Simulation summary

rhombohedral AsLa₈S₃Se₄ (space group R3̄m, No. 166) / r²SCAN+rVV10 / enthalpy of formation: -2.31 eV atom⁻¹